AlSiCN in P3m1, interstitial P | r²SCAN, against HSE06's band edges | depth of the donor charge transition level from the CBM: 2.64 eV | acceptor CTL w.r.t. VBM: 2.59 eV | deepest defect energy level (above the VBM or below the CBM, whichever is closer): 1.83 eV
Co2MnSc6O12 in I4_1/amd | r²SCAN+U+rVV10 (remark: the magnetic order is undecided) | magnetic moment: 0.05 μB/atom